Simulation summary

| Formula | Space group | Functional | Magnetic moment per atom [μB/atom] |
|---|---|---|---|
| VPdSi | Pnma | r²SCAN | 0.00 |